copper scandium tin selenide CuScSnSe3 (space group Cmcm) by r²SCAN -> energy above hull 50 meV/atom, cohesive energy 4.10 eV/atom, density 5.85 g/cm³, formation energy with spin-orbit coupling -0.968 eV/atom
lanthanum actinium plutonium oxide La2AcPuO8 (space group P2/m) by r2SCAN+U -> energy above hull 72 meV/atom, density 7.97 g/cm³
magnesium cadmium telluride MgCd3Te4 (space group P-43m) by r2SCAN+rVV10 -> energy above hull 2 meV/atom, cohesive energy 2.62 eV/atom, density 5.28 g/cm³, formation energy with spin-orbit coupling -0.634 eV/atom
sodium silver aluminum fluoride NaAg2AlF8 (space group C2/m) by r²SCAN -> energy above hull 51 meV/atom, cohesive energy 3.87 eV/atom, density 4.34 g/cm³
holmium copper oxide HoCuO3 (space group Pbcm) by r²SCAN (remark: 4f levels left out) -> energy above hull 9 meV/atom, density 7.75 g/cm³
thallium barium uranium sulfide Tl3Ba2US6 (space group C2/m) by r2SCAN+rVV10 -> energy above hull 11 meV/atom, cohesive energy 4.49 eV/atom, density 6.13 g/cm³, formation energy with spin-orbit coupling -1.463 eV/atom
actinium protactinium hafnium sulfide AcPaHfS6 (space group P-31c) by r2SCAN+rVV10 -> energy above hull 59 meV/atom, cohesive energy 5.95 eV/atom, density 5.63 g/cm³, formation energy with spin-orbit coupling -1.971 eV/atom
K4Tc2OCl10 (space group I4/mmm) by r2SCAN+rVV10 -> energy above hull 4 meV/atom, cohesive energy 3.72 eV/atom, density 2.83 g/cm³
Li2SrMgCl6 (space group R3) by r²SCAN -> energy above hull 49 meV/atom, cohesive energy 3.73 eV/atom, density 2.47 g/cm³
TlGdCu2F8 (space group I422) by r2SCAN+U -> energy above hull 40 meV/atom, density 6.04 g/cm³, formation energy with spin-orbit coupling -2.696 eV/atom
LiScNiPb intermetallic (space group F-43m) by r²SCAN -> energy above hull 20 meV/atom, cohesive energy 3.72 eV/atom, density 8.12 g/cm³, formation energy with spin-orbit coupling -0.447 eV/atom
sodium thallium manganese bromide NaTlMnBr6 (space group P312) by r2SCAN+U+rVV10 -> energy above hull 68 meV/atom, density 4.97 g/cm³, formation energy with spin-orbit coupling -0.997 eV/atom
C24H38Br2NiO2P2 (space group P-1) by r2SCAN+rVV10 -> energy above hull 111 meV/atom, cohesive energy 4.46 eV/atom, density 1.69 g/cm³
holmium aluminum carbide HoAl3C3 (space group P63/mmc) by r²SCAN (remark: 4f levels left out) -> energy above hull 0.0 meV/atom, density 5.39 g/cm³
BaH2SiP4O14 (space group P-1) by r²SCAN -> energy above hull 0.0 meV/atom, cohesive energy 5.36 eV/atom, density 3.32 g/cm³
Cs3P2Cl9 (space group P-3m1) by r2SCAN+rVV10 -> energy above hull 0.0 meV/atom, cohesive energy 3.03 eV/atom, density 3.23 g/cm³